formula, symmetry, theory, mean distance between the beryllium site and the 4 closest atoms [Å]
Be1 Cd2 S1 Se2, Cm, HSE06, 2.245